Task: estimate the MVS result for InAl2GaAsBi3 (space group Pm).
Answer: calculated smallest direct gap 0.338 eV

Q: What does DFT-r2SCAN give for YCd2AsO6 (space group R3)?
A: The lowest optical phonon at the zone centre (negative if imaginary) is 80.45 cm⁻¹, the mean electronic relative permittivity is 4.316, the long-wavelength refractive index (mean over directions) is 2.077 and the birefringence (extraordinary less ordinary index) is -0.055.

Task: estimate the DFT-HSE06 result for KNb3O8 (space group Cmcm).
Answer: electronic permittivity 3.65, refractive index 1.91, birefringence 0.197, reflectance below the gap 0.098 and electronic polarisability 20.3 Å³ per formula unit

Q: What does DFT-r2SCAN give for KCa(CO3)F (space group P-6m2)?
A: The rms displacement at 298 K (K, c) is 0.104 Å, the rms displacement at 298 K (K, perpendicular to c) is 0.129 Å, the rms displacement at 298 K (Ca, c) is 0.082 Å, the rms displacement at 298 K (Ca, perpendicular to c) is 0.095 Å, the rms displacement at 298 K (C, c) is 0.110 Å and the rms displacement at 298 K (C, perpendicular to c) is 0.083 Å.

Q: What does r²SCAN+rVV10 with HSE06 band edges give for a vertical WS2/ZrSe3 heterostructure of monolayers (remark: this method failed a lab check: barrier for holes)?
A: The hole barrier from the lower sheet into the upper is 0.028 eV.

Q: What does DFT-r2SCAN give for Nd4Si3S12 (space group R3c) (for T = 300 K)?
A: The median speed (heat carriers along the best direction) is 1.5 km/s and the median lifetime (heat carriers along the best direction) is 3.2 ps.

Q: What does DFT-HSE06 give for F on N's site next to P on N's site in wurtzite GaN (space group P63mc)?
A: The transition level above valence band (+2/0) is 2.27 eV and the transition level below conduction band (+2/0) is 0.93 eV.

Task: estimate the DFT-r2SCAN result for the (110) surface of ye'elimite (Ca4Al6O12(SO4)) (space group I-43m) (remark: may be polar).
Answer: surface energy 1.40 J/m2

Task: estimate the DFT-r2SCAN result for Sn2CSi (space group P-6m2).
Answer: volume 21.6 Å³/atom

Task: estimate the DFT-r2SCAN result for δ-TaON.
Answer: electron Frohlich coupling 1.08, electron polaron binding 89 meV, electron polaron mass 0.52 m_e, hole Frohlich coupling 1.24, hole polaron binding 103 meV and hole polaron mass 0.77 m_e

Task: estimate the DFT-r2SCAN result for Tc3H (space group R-3c).
Answer: energy of formation -0.04 eV/atom

Task: estimate the GW (G₀W₀@r²SCAN) result for alpha-GeSe.
Answer: calculated band gap 1.53 eV
Measurements on it find a band gap of 1.1 eV (orthorhombic, indirect).

Task: estimate the r²SCAN+rVV10 result for Cs2BeTe2 (space group Ibam).
Answer: highest phonon frequency 435 cm-1, mean phonon frequency 130 cm-1, Debye temperature of the mean phonon frequency 250 K, widest phonon gap 185 cm-1, zero point energy 24.2 meV/atom and isochoric specific heat at 298 K 0.222 J/(g K)

Q: What does DFT-r2SCAN give for Y3Cu4Si4 (space group Immm)?
A: The phonon-limited resistivity at 300 K is 20.0 μΩ cm.

Task: estimate the DFT-r2SCAN result for La6RhO12 (space group R-3).
Answer: rms displacement at 298 K (La, c) 0.073 Å, rms displacement at 298 K (La, perpendicular to c) 0.075 Å, rms displacement at 298 K (Rh, c) 0.061 Å, rms displacement at 298 K (Rh, perpendicular to c) 0.063 Å, rms displacement at 298 K (O, c) 0.088 Å and rms displacement at 298 K (O, perpendicular to c) 0.092 Å

Task: estimate the DFT-r2SCAN result for AuInS2 (space group R-3m).
Answer: energy above hull 0.0 meV/atom, cohesive energy 3.47 eV/atom, density 6.55 g/cm³ and formation energy with spin-orbit coupling -0.522 eV/atom